crystal, space group, case, functional, surface ionization energy [eV]
CaNiCoF6, P42nm, "(110) surface, ending in 2 F over F, from the bulk band edges", r2SCAN+U, 7.3